[HSE] NH₄VP₂O₇ (P2₁/c): max abs(m) in V atomic spheres = 1.54 μ_B